CsPb (space group I41/acd), neutral Cs vacancy, site 16f at 0.12 0.37 0.12, Cs-rich by r2SCAN -> defect formation energy 1.1 eV
Nb2MoGa2 (space group P4/mbm), neutral Nb-on-Ga antisite, 30-atom cell, from the pure elements by HSE06 (remark: doubtful: it includes the strain energy of another functional's geometry) -> defect formation energy 3.4 eV
Rb2NaRuF6 (space group Fm-3m), neutral Cu interstitial, 30-atom cell, from the pure elements by r2SCAN (remark: doubtful: the cell isn't fully relaxed) -> defect formation energy 3.4 eV
α-quartz-type GaAsO4 (space group P3121), neutral As vacancy, As-rich by r2SCAN -> defect formation energy 9.1 eV
Ba3Mg2In7 (space group C2/m), neutral vacant Mg site, 36 atoms per supercell, pure elements as reference by PBEsol -> defect formation energy 0.6 eV
BaTiAs2O8 (space group P-3), neutral Ti self-interstitial, 36 atoms per supercell, pure elements as reference by PET-OMat-S (machine-learned potential) -> defect formation energy -3.0 eV
ZrTa2Pt2Se10 (space group P3m1), neutral Cu interstitial, 45-atom cell, from the pure elements by PET-OMat-S (machine-learned potential) (remark: doubtful: it includes the strain energy of another functional's geometry) -> defect formation energy 0.7 eV
Sc6PtTe2 (space group P31m), neutral Sc vacancy (12-fold site), 27-atom cell, from the pure elements by PBEsol -> defect formation energy 1.7 eV
WMoGe2Si2 (space group P4/mmm), neutral Si-on-Mo antisite, 24-atom cell, from the pure elements by LDA (remark: doubtful: it includes the strain energy of another functional's geometry) -> defect formation energy 4.4 eV
Na12BiNb3O16 (space group R3m), neutral O vacancy, O-rich by r2SCAN -> defect formation energy 2.4 eV
W2N3 (space group Cm), neutral W self-interstitial, W-rich case, periodic cell with 30 atoms by vdW-DF2 (remark: doubtful: it includes the strain energy of another functional's geometry) -> defect formation energy 3.6 eV
Sr3Al2Si2 (space group Immm), neutral Sr vacancy, site 4j at 0.5 0 0.18, Sr-rich by r2SCAN -> defect formation energy 2.2 eV
SrAl12O19 (space group P63/mmc), neutral vacant Sr site, Sr-rich regime by r2SCAN -> defect formation energy 10.4 eV
TiOCl (space group Pmmn), neutral Ti vacancy, Ti-rich by r²SCAN+U+rVV10 -> defect formation energy 4.2 eV
TaVRuAl (space group F-43m), neutral V-on-Ru antisite, 32-atom cell, from the pure elements by PBEsol (remark: doubtful) -> defect formation energy 0.7 eV
Ca2Au4AgAl3 (space group P-4m2), neutral interstitial O atom, 30 atoms per supercell, pure elements as reference by SevenNet-l3i5 (machine-learned potential) -> defect formation energy -3.1 eV
K2Mo3As3 (space group P-6m2), neutral Mo self-interstitial, 32 atoms per supercell, pure elements as reference by MACE-MPA-0 (machine-learned potential) -> defect formation energy 2.8 eV
In4BSb5 (space group Cm), neutral vacant Sb site (next to 4 In), 30 atoms per supercell, pure elements as reference by r2SCAN -> defect formation energy 2.3 eV
CuInGa4O8 (space group F-43m), neutral Cu-on-Ga antisite, 28-atom cell, from the pure elements by r2SCAN -> defect formation energy 2.6 eV
Al7P3As4 (space group R3m), neutral Al on the As site (site 2 of 4), 56 atoms per supercell, pure elements as reference by BEEF-vdW (remark: doubtful: it includes the strain energy of another functional's geometry) -> defect formation energy 3.4 eV